Simulation summary

With DFT (r2SCAN), we obtain for Cu$_4$ScP$_2$ (R$\bar{3}$m) a unscreened plasma energy of free electrons of 4.07 eV, a least unscreened plasma energy over polarisations of 3.79 eV, a lowest plasmon of 0.91 eV, an interband onset of 0.97 eV, a width of clear window above plasmon of 0.06 eV and a sunlight absorbed by an opaque piece of 49 %.
Calculations on AlLuB$_4$ (Pbam) with DFT (r2SCAN) yield a unscreened plasma energy of free electrons of 4.21 eV, a least unscreened plasma energy over polarisations of 3.22 eV, a lowest plasmon of 19.78 eV, a plasmonic quality −ε1/ε2 at 633 nm of 0.08 and a sunlight absorbed by an opaque piece of 45 %.